Simulation summary

r²SCAN shifted to the HSE06 gap + spin-orbit coupling predicts that orthorhombic BaSbO2At [Cmcm] has a refractive index along the a axis at 589 nm of 2.29, a refractive index at 589 nm for light polarized along b of 2.25 and a refractive index nc at 589 nm of 2.32.

r²SCAN shifted to the HSE06 gap predicts that monoclinic Cu2C5NH4SBr [Pc] has a RI at 589 nm (vibration direction 32° from a) of 1.98, a n (λ = 589 nm, E at 28° to c) of 2.15 and a refractive index at 589 nm for light polarized along b of 2.38.